First-principles data

## PrSi2P6 (Cmc21)
r2SCAN results
hole effective mass along the c axis: 0.84 m_e
hole mass along the a-axis: 2.4 m_e
hole eff. mass (b direction): 15 m_e